compound & symmetry & functional & result \\
\hline
S5 Sb2 Zn2 & P6_3/mmc & r²SCAN+rVV10 & volume of the unit cell (18 atoms) 407.5 Å³ \\
cubic Laves phase SrPd2 & Fd-3m & RPBE & volume of the unit cell 515.7 Å³; number of formula units Z 8 \\
YZrTiNi9 & R3m & SevenNet-0 (machine-learned potential) & volume of the unit cell (hexagonal axes) 482.6 Å³; number of atoms in the cell 36 \\
Rh4IrPt5 & P-1 & DFT (r2SCAN) & volume of the unit cell (Z = 1) 145.4 Å³; volume per atom 14.54 Å³ \\
half-Heusler ZrPdSn & - & PET-MAD-S 1.6 (machine-learned potential) & volume of the unit cell (Z = 4) 256.5 Å³ \\
Ca2 Ir3 Ti1 & P6_3/mmc & DFT (r2SCAN) & volume of the unit cell 217.0 Å³; number of formula units Z 2 \\
Ag2 Al1 Lu1 & Fm-3m & DFT (PBEsol) & volume of the unit cell 294.1 Å³; number of formula units Z 4 \\
Mg4Ag5AuInHg & P2/m & GAM & volume of the unit cell 238.6 Å³; number of atoms in the cell 12; volume per atom 19.88 Å³ \\
LiO2 & Pa-3 & r²SCAN-L & volume of the unit cell 108.3 Å³; number of atoms in the cell 12 \\
Au1 Cl6 Cs2 Mn1 & P-3m1 & DFT (PBE) & volume of the unit cell (10 atoms) 301.8 Å³ \\
rhombohedral lanthanum gallate & - & DFT (PBE) & volume of the unit cell (hexagonal axes) 368.9 Å³; number of atoms in the cell 30 \\
epsilon-indium monoselenide & - & rev-vdW-DF2 & volume of the unit cell (Z = 4) 239.0 Å³ \\
SnGe3Si10 & R3m & DFT (PBEsol) & volume of the unit cell (hexagonal axes) 899.6 Å³; number of formula units Z 3 \\
strontium nickelate & P6_3mc & PBEsol+U & volume of the unit cell 115.5 Å³; number of atoms in the cell 10 \\
SrIr2As2 & I4/mmm & DFT (PBEsol) & volume of the unit cell 196.2 Å³; number of atoms in the cell 10; volume per atom 19.62 Å³ \\
CuCr2Se2SCl & P41 & DFT (r2SCAN) & volume of the unit cell 541.0 Å³; number of atoms in the cell 28; volume per atom 19.32 Å³ \\
As3 In4 N1 & Amm2 & HSEsol & volume of the unit cell (Z = 2) 384.5 Å³ \\
potassium hexafluoroarsenate & Fm-3m & PBE0 & volume of the unit cell (Z = 4) 683.5 Å³ \\
As4 Rh7 Y3 & C2/m & DFT (r2SCAN) & volume of the unit cell (Z = 2) 470.7 Å³ \\
S3 Te1 W2 & Pm & r²SCAN+D3(BJ) & volume of the unit cell 120.3 Å³; number of formula units Z 1 \\
Ca1 Cd1 F4 & P4/mmm & DFT (LDA) & volume of the unit cell 74.94 Å³; number of formula units Z 1 \\
Ca1 Ir1 Sn3 & I4mm & DFT (r2SCAN) & volume of the unit cell 251.4 Å³; number of atoms in the cell 10 \\
Al1 Ga4 N1 P4 & Cm & PET-MAD-S 1.6 (machine-learned potential) & volume of the unit cell 363.0 Å³; number of atoms in the cell 20 \\
Br1 Cl1 I1 Rb1 & R3m & DFT (PBEsol) & volume of the unit cell (hexagonal axes, Z = 3) 416.1 Å³ \\
Cr5 Fe1 & Cmmm & MEAM (force field) & volume of the unit cell 143.0 Å³; number of formula units Z 2 \\
Al1 S1 Si1 & R-3m & r²SCAN+rVV10 & volume of the unit cell (hexagonal axes, 18 atoms) 385.7 Å³ \\
Ba2 Rh2 Zn1 & R-3m & MACE-MPA-0 (machine-learned potential) & volume of the unit cell (hexagonal axes, Z = 3) 505.8 Å³; volume per atom 33.72 Å³ \\
As1 Rb1 S2 & Cc & DFT (PBEsol) & volume of the unit cell 502.1 Å³; number of formula units Z 4 \\
Ca1 Ga2 & R-3m & DFT (PBEsol) & volume of the unit cell (hexagonal axes) 213.6 Å³; number of atoms in the cell 9 \\
Au3 Ta1 & I4/mmm & r²SCAN+rVV10 & volume of the unit cell 136.3 Å³; number of formula units Z 2 \\
lead metastannate & Amm2 & DFT (LDA) & volume of the unit cell (10 atoms) 132.7 Å³; volume per atom 13.27 Å³ \\
Al2 Fe2 Ir1 Pd1 Ti2 & P-4m2 & DFT (r2SCAN) & volume of the unit cell 107.9 Å³; number of atoms in the cell 8 \\